GaCrSe3 (space group C2/m); DFT (PBE); cell volume (20 atoms): 446.2 Å³
Sr2Ca2Ru4SiGe3 (space group I4mm); r²SCAN+SOC; cell volume (24 atoms): 522.6 Å³
GeTa2Te6 (space group C2/m); r²SCAN+rVV10; cell volume (Z = 6): 1487 Å³
TeSe2 (space group R-3m); r²SCAN+rVV10; cell volume (hexagonal axes): 252.2 Å³; number of atoms in the cell: 9
NiAs-type BaO (space group P63/mmc); PET-OMAD-S (machine-learned potential); cell volume (Z = 2): 80.59 Å³
Y2MoO5(O2) (space group P21); r²SCAN+rVV10; cell volume: 238.8 Å³; number of atoms in the cell: 20
Hf4ZrTi (space group P-6m2); DFT (r2SCAN); cell volume (Z = 2): 257.6 Å³
LaY2H4 (space group R-3m); DFT (r2SCAN); cell volume (hexagonal axes, 42 atoms): 661.9 Å³; volume per atom: 15.76 Å³
NaInS2 (space group C2); PET-MAD-S 1.6 (machine-learned potential); cell volume: 184.1 Å³; number of formula units Z: 2; volume per atom: 23.01 Å³
ThICl (space group P21/m); r²SCAN+rVV10; cell volume (6 atoms): 190.6 Å³; volume per atom: 31.77 Å³
Sn3Si5 (space group P-43m); PET-OMAD-S (machine-learned potential); cell volume: 199.8 Å³; number of formula units Z: 1
Sr2Cu2GeSi (space group P4mm); optB86b-vdW; cell volume: 131.5 Å³; number of formula units Z: 1
Cd3Hg2S4Te (space group Imm2); N12; cell volume (20 atoms): 538.7 Å³
Pd4TlSb2As (space group Imm2); DFT (r2SCAN); cell volume (Z = 2): 317.8 Å³; volume per atom: 19.86 Å³
CuSe2Br (space group P21/c); r²SCAN+rVV10; cell volume (Z = 4): 400.2 Å³
Ba2CuNiGe6 (space group Amm2); r²SCAN+SOC; cell volume: 415.1 Å³; number of formula units Z: 2
Mg4Tl3Ge4 (space group C2/m); DFT (r2SCAN); cell volume: 512.4 Å³; number of atoms in the cell: 22
Rb3HgCl5 (space group I4/mcm); r²SCAN+rVV10; cell volume (36 atoms): 1103 Å³
KHO (space group Cmc21); PET-MAD-S 1.6 (machine-learned potential); cell volume: 163.4 Å³; number of formula units Z: 4
VTeSe (space group P2/m); BEEF-vdW (remark: doubtful: it relaxed to a cell whose proportions differ from the given one's by over 8%); cell volume (6 atoms): 146.2 Å³
Mo (space group Im-3m); PBE+SOC; cell volume (2 atoms): 31.53 Å³
Ta5Cu (space group Cmmm); rev-vdW-DF2; cell volume: 205.0 Å³; number of atoms in the cell: 12; volume per atom: 17.09 Å³
CoZnOTe (space group P3m1); DFT (PBEsol); cell volume: 68.32 Å³; number of atoms in the cell: 4
WNi3 (space group P4/mmm); DFT (r2SCAN); cell volume: 47.40 Å³; number of atoms in the cell: 4
La3YO6 (space group P-3m1); DFT (r2SCAN); cell volume (Z = 2): 315.2 Å³
InGa6P7 (space group R3m); PET-OMAD-S (machine-learned potential); cell volume (hexagonal axes): 875.3 Å³; number of formula units Z: 3
HfSnPtSe6 (space group R3); HSE06+D3(BJ); cell volume (hexagonal axes, 27 atoms): 626.4 Å³; volume per atom: 23.20 Å³
Cs2FeBrF6 (space group I4/mmm); hybrid DFT (HSE06); cell volume: 413.5 Å³; number of formula units Z: 2; volume per atom: 20.67 Å³
InBPSb (space group P-4m2); mBEEF; cell volume: 165.4 Å³; number of atoms in the cell: 8; volume per atom: 20.67 Å³
NiTiAl2 (space group P3m1); hybrid DFT (HSE06); cell volume: 58.36 Å³; number of formula units Z: 1; volume per atom: 14.59 Å³
LiVFeSi (space group F-43m); DFT (PBE); cell volume: 177.9 Å³; number of formula units Z: 4
AgCuCdSiSe4 (space group I-4); DFT (PBEsol); cell volume (16 atoms): 373.7 Å³